Calculated properties

## Ag2 Au1 Co1 In2 [P4̄m2]
PBEsol+DMFT results
Sommerfeld coefficient γ: 8.574 mJ/(mol K²)

## Ag1 Co2 Sb4 [C2/m]
PBEsol+DMFT results
Sommerfeld coefficient γ: 8.043 mJ/(mol K²)

## NbW4 [C2/m]
PBEsol+DMFT results
Sommerfeld coefficient γ: 4.555 mJ/(mol K²)

## Al6 Co1 Ga2 [P6̄2m]
PBEsol+DMFT results
Sommerfeld coefficient γ: 5.517 mJ/(mol K²)

## Fe2AlGe [P4/mmm], P4/mmm order with 67% unlike pairs
PBEsol+DMFT results
Sommerfeld coefficient γ: 13.380 mJ/(mol K²)

## Ni2 Sb1 Sn1 (112̄0) [P6̄m2], film thickness 5.9 Å
PBEsol+DMFT results
Sommerfeld coefficient γ: 5.788 mJ/(mol K²)

## Ru5 W1, (101̄0)-oriented slab, thickness ≈ 8 Å, indexed as {11-20} in the underlying hexagonal cell, Ir substituted for the outermost Ru
PBEsol+DMFT results
Sommerfeld coefficient γ: 18.024 mJ/(mol K²)

## In2 Pd2 Sn1 [P3̄m1]
PBEsol+DMFT results
Sommerfeld coefficient γ: 3.005 mJ/(mol K²)

## As1 Ni2 Sn1 (001) [Pmmn], film thickness 6.5 Å
PBEsol+DMFT results
Sommerfeld coefficient γ: 5.864 mJ/(mol K²)

## Co8 Mo1 Ti2 W1 [P3m1]
PBEsol+DMFT results
Sommerfeld coefficient γ: 79.42 mJ/(mol K²)

## Cr5 Ir1 [P4/mmm]
PBEsol+DMFT results
Sommerfeld coefficient γ: 19.776 mJ/(mol K²)

## LuPd4In [F-43m]
PBEsol+DMFT results
Sommerfeld coefficient γ: 4.992 mJ/(mol K²)